Computed values

PET-OMAD-S (machine-learned potential) predicts that ScInGa<sub>2</sub>N<sub>4</sub> (C2/m) has a volume of the conventional unit cell of 170.5 Å³ and a number of formula units Z of 2.
r²SCAN+rVV10 predicts that half-Heusler MgPtSb (F-43m) has a volume of the conventional unit cell (Z = 4) of 246.6 Å³.
r²SCAN+rVV10 gives beta-GaS a volume of the conventional unit cell (Z = 4) of 172.5 Å³ and a volume per atom of 21.56 Å³.
r²SCAN+SOC gives CrIr (Pmma) a volume of the conventional unit cell (Z = 2) of 51.22 Å³ and a volume per atom of 12.80 Å³.
DFT-PBEsol gives Mn<sub>4</sub>Fe<sub>3</sub>Ni (I4/mmm) a volume of the conventional unit cell (Z = 2) of 174.7 Å³ and a volume per atom of 10.92 Å³.
r²SCAN+rVV10+SOC gives LaLuY<sub>2</sub>O<sub>6</sub> (Pm) a volume of the conventional unit cell (10 atoms) of 138.9 Å³ and a volume per atom of 13.89 Å³.
DFT-PBEsol predicts that MgHfO<sub>3</sub> (P4mm) has a volume of the conventional unit cell (5 atoms) of 67.16 Å³ and a volume per atom of 13.43 Å³.
MACE-MPA-0+D3(BJ) (machine-learned potential) predicts that HfS<sub>2</sub> (Pca2<sub>1</sub>) has a volume of the conventional unit cell of 228.7 Å³ and a number of atoms in the cell of 12.
DFT-r2SCAN gives hcp Cd (P6<sub>3</sub>/mmc) (remark: doubtful: it relaxed to a cell whose proportions differ from the given one's by over 8%) a volume of the conventional unit cell of 43.85 Å³ and a number of atoms in the cell of 2.
DFT-PBE predicts that CoNi2Si6 (Immm) has a volume of the conventional unit cell (18 atoms) of 236.3 Å³.
DFT-PBEsol gives hcp Co a volume of the conventional unit cell of 20.73 Å³, a number of atoms in the cell of 2 and a volume per atom of 10.36 Å³.
DFT-r2SCAN predicts that Pb<sub>5</sub>SeTe<sub>4</sub> (I4/mmm) has a volume of the conventional unit cell of 676.8 Å³ and a number of formula units Z of 2.
EAM (force field) gives Co<sub>4</sub>Al (C2/m) a volume of the conventional unit cell of 120.4 Å³, a number of atoms in the cell of 10 and a volume per atom of 12.04 Å³.
DFT-PBEsol predicts that Sn<sub>3</sub>GeO<sub>8</sub> (C222) has a volume of the conventional unit cell of 310.4 Å³, a number of formula units Z of 2 and a volume per atom of 12.93 Å³.
DFT-r2SCAN predicts that MoSi2-type Au2Al (I4/mmm) has a volume of the conventional unit cell of 98.33 Å³, a number of formula units Z of 2 and a volume per atom of 16.39 Å³.
DFT-r2SCAN predicts that Heusler TiFe2Sn (Fm-3m) has a volume of the conventional unit cell (16 atoms) of 215.4 Å³.
PBE+D4 gives In3AlPSb3 (R3m) a volume of the conventional unit cell (hexagonal axes) of 594.9 Å³, a number of formula units Z of 3 and a volume per atom of 24.79 Å³.
DFT-PBEsol gives Be<sub>3</sub>Mg<sub>3</sub>S<sub>5</sub>Te (P3m1) a volume of the conventional unit cell (Z = 1) of 234.6 Å³.
DFT-PBEsol predicts that Ge5Se4Te (Immm) has a volume of the conventional unit cell of 447.5 Å³ and a number of atoms in the cell of 20.
DFT-r2SCAN predicts that orthorhombic Hf2TaMoGe2 (Pmc21) has a volume of the conventional unit cell of 210.1 Å³ and a number of formula units Z of 2.
DFT-PBEsol predicts that RuRh<sub>4</sub>Ni<sub>5</sub> (P3m1) has a volume of the conventional unit cell (10 atoms) of 121.9 Å³.
DFT-PBEsol predicts that LaAlSe<sub>2</sub> (Pm) has a volume of the conventional unit cell of 95.28 Å³ and a number of formula units Z of 1.
r²SCAN+U predicts that LaCo<sub>2</sub>AlO<sub>5</sub> (P1) has a volume of the conventional unit cell (54 atoms) of 571.3 Å³.
MACE-MPA-0 (machine-learned potential) predicts that Ga<sub>3</sub>AlAs<sub>4</sub> (Amm2) has a volume of the conventional unit cell of 377.4 Å³, a number of formula units Z of 2 and a volume per atom of 23.58 Å³.
r²SCAN+rVV10 gives B<sub>7</sub>Se<sub>2</sub> (C2/m) a volume of the conventional unit cell (36 atoms) of 412.2 Å³.
r²SCANh predicts that Ca8YIn15O32 (R-3m) has a volume of the conventional unit cell (hexagonal axes, Z = 3) of 2394 Å³.
DFT-r2SCAN gives Mg<sub>14</sub>Rh<sub>6</sub>IrCu<sub>21</sub> (P1) a volume of the conventional unit cell of 607.3 Å³ and a number of formula units Z of 1.
rev-vdW-DF2 gives SnGeSb<sub>4</sub>S<sub>8</sub> (Cm) a volume of the conventional unit cell of 670.0 Å³ and a number of formula units Z of 2.
PET-MAD-S 1.6 (machine-learned potential) predicts that Ga5AlP5As (P3m1) has a volume of the conventional unit cell of 248.3 Å³ and a number of formula units Z of 1.
DFT-r2SCAN predicts that RbPd<sub>2</sub>Bi<sub>2</sub> (I4/mmm) has a volume of the conventional unit cell (10 atoms) of 285.6 Å³.
DFT-r2SCAN gives HfInGa<sub>2</sub> (P2/m) a volume of the conventional unit cell of 629.1 Å³ and a number of atoms in the cell of 32.
PBE+D3(BJ) gives HfPtS4 (P2/m) a volume of the conventional unit cell of 118.8 Å³ and a number of formula units Z of 1.